First-principles data

Ba2OsH6 (space group Fm-3m) by G0W0 with the Bethe-Salpeter equation (from r2SCAN) -> lowest direct excitonic transition energy from G₀W₀ and the Bethe–Salpeter equation 2.80 eV, calculated exciton binding energy E_b accounted for in the optical band gap 0.96 eV
AlNaTe2 (space group I4/mcm) by G0W0 with the Wannier-Mott model (from r2SCAN) -> lowest direct excitonic transition energy from G₀W₀ and the Bethe–Salpeter equation 2.61 eV
KH4F5 (space group P422) by G0W0 with the Bethe-Salpeter equation (from r2SCAN) -> lowest direct excitonic transition energy from G₀W₀ and the Bethe–Salpeter equation 10.86 eV, calculated exciton binding energy E_b accounted for in the optical band gap 2.47 eV
wurtzite zinc(II) sulfide (space group P63mc) by G0W0 with the Wannier-Mott model (from r2SCAN) -> lowest direct excitonic transition energy from G₀W₀ and the Bethe–Salpeter equation 3.68 eV
Cs2HBr (space group R-3m) by G0W0 with the Bethe-Salpeter equation (from r2SCAN) -> lowest direct excitonic transition energy from G₀W₀ and the Bethe–Salpeter equation 4.69 eV, calculated exciton binding energy E_b accounted for in the optical band gap 0.98 eV
NbIn2KS4 (space group I-42m) by G0W0 with the Bethe-Salpeter equation (from r2SCAN) -> lowest direct excitonic transition energy from G₀W₀ and the Bethe–Salpeter equation 2.65 eV, calculated exciton binding energy E_b accounted for in the optical band gap 0.31 eV
AlLi3P2 (space group Ibam) by G0W0 with the Wannier-Mott model (from r2SCAN) -> lowest direct excitonic transition energy from G₀W₀ and the Bethe–Salpeter equation 2.86 eV
molybdic oxide (MoO3) (space group R3c) by G0W0 with the Bethe-Salpeter equation (from r2SCAN) -> lowest direct excitonic transition energy from G₀W₀ and the Bethe–Salpeter equation 3.49 eV, calculated exciton binding energy E_b accounted for in the optical band gap 0.68 eV